We ran PBE+U on sodium chromium oxide (NaCr4O8) (P1) and found that its unit cell volume (13 atoms) is 147.2 Å³ and its volume per atom is 11.32 Å³.
When intermetallic Mg10TlPb (C2) is calculated with r²SCAN, the cell volume V is 551.6 Å³ and the number of atoms in the cell is 24.
When GeN2OSi (P21) is calculated with PET-OMAD-S (machine-learned potential), the volume of the conventional unit cell (10 atoms) is 128.8 Å³.
We ran PET-OMat-S (machine-learned potential) on C3Cd2HgN6 (C2/m) and found that its unit cell volume (24 atoms) is 338.1 Å³.
When strontium tantalum nickel arsenide (SrTaNiAs2) (F222) is calculated with HSE06, the volume of the conventional unit cell (20 atoms) is 413.6 Å³.
When WC-type SeZr (P-6m2) is calculated with r2SCAN+rVV10, the volume of the unit cell is 39.85 Å³ and the number of formula units Z is 1.
When zirconium tantalum boride (Zr4TaB2) (Cmc21) is calculated with r²SCAN, the unit-cell volume is 2370 Å³, the number of formula units Z is 20 and the volume per atom is 16.93 Å³.
When 1T-TaSe2 (P-3m1) is calculated with r2SCAN+D4, the cell volume (Z = 1) is 67.38 Å³.
When intermetallic AuPd2 (Immm) is calculated with r²SCAN, the unit cell volume (6 atoms) is 94.92 Å³ and the volume per atom is 15.82 Å³.
When cadmium magnesium sulfide (CdMgS2) (I-42d) is calculated with PBEsol, the cell volume V is 377.6 Å³ and the number of formula units Z is 4.
When intermetallic Pd7Pt (Fm-3m) is calculated with PBE, the unit-cell volume is 491.8 Å³ and the number of formula units Z is 4.
We ran EAM (force field) on intermetallic TaMo3 (P4/mmm) and found that its cell volume is 64.43 Å³ and its number of formula units Z is 1.
We ran r²SCAN on GeSiTi (Fdd2) and found that its volume of the conventional unit cell (24 atoms) is 357.5 Å³ and its volume per atom is 14.90 Å³.
When Se2Sn2SrTe (P-3m1) is calculated with r2SCAN+rVV10, the volume of the unit cell is 180.1 Å³, the number of atoms in the cell is 6 and the volume per atom is 30.02 Å³.
We ran r²SCAN on intermetallic LaPdSn (P63mc) and found that its cell volume V (6 atoms) is 154.8 Å³.
We ran r²SCAN on NdCo4B (P6/mmm) and found that its unit cell volume (Z = 2) is 152.6 Å³ and its volume per atom is 12.72 Å³.
We ran HSE06+D3 on IInO5 (C2/c) and found that its volume of the conventional unit cell (28 atoms) is 337.7 Å³.
We ran r2SCAN+rVV10 on MgGa2S4 (I-4) and found that its volume of the unit cell is 305.8 Å³ and its number of formula units Z is 2.
We ran r²SCAN on ilmenite cadmium metatitanate and found that its unit cell volume (hexagonal axes) is 354.6 Å³, its number of atoms in the cell is 30 and its volume per atom is 11.82 Å³.
When NbPt3Se6Te2 (P3m1) is calculated with rev-vdW-DF2, the unit cell volume is 269.2 Å³ and the number of formula units Z is 1.
When CGe2Sn3 (P3m1) is calculated with PET-OMat-S (machine-learned potential), the conventional cell volume is 151.9 Å³ and the number of formula units Z is 1.
We ran r2SCAN+rVV10 on BaHfSeTe2 (Pnma) and found that its unit cell volume (Z = 4) is 634.0 Å³ and its volume per atom is 31.70 Å³.
We ran PBEsol on intermetallic Rh2In3 (P-3m1) and found that its volume of the unit cell (Z = 1) is 94.34 Å³ and its volume per atom is 18.87 Å³.
We ran r²SCAN on Mn4Ni7Ga4 (P-43m) and found that its unit cell volume is 188.1 Å³ and its number of atoms in the cell is 15.
We ran PBEsol on indium nickel bromide (InNiBr3) (Pnma) and found that its conventional cell volume (20 atoms) is 492.4 Å³.
We ran r2SCAN+U on NaVF6 (R-3) and found that its unit-cell volume (hexagonal axes) is 341.5 Å³ and its number of formula units Z is 3.
We ran HSE06+D3 on HfZrS2Se2 (Cm) and found that its volume of the unit cell is 292.4 Å³ and its number of atoms in the cell is 12.
We ran PBEsol on ZrMo2O8 (Pmn21) and found that its conventional cell volume (22 atoms) is 396.2 Å³.
When intermetallic Zr4CoPd (P4/mcc) is calculated with PBEsol, the unit cell volume (12 atoms) is 223.0 Å³.
When ZnSc4N3 (P63/mmc) is calculated with r²SCAN, the cell volume V is 217.3 Å³, the number of formula units Z is 2 and the volume per atom is 13.58 Å³.
When strontium chromium carbide (SrCr2C2) (I4/mmm) is calculated with LDA, the unit cell volume is 134.4 Å³ and the number of formula units Z is 2.
We ran HSE06 on LHO (La2Hf2O7) (C2/m) and found that its cell volume (Z = 2) is 396.9 Å³ and its volume per atom is 18.04 Å³.